Calculated properties

L12 Pd₃Sn [Pm3̄m], point defect V_Pd[0] / r2SCAN with the RPA's correction / V_Pd formation energy (RPA-corrected) 1.61 eV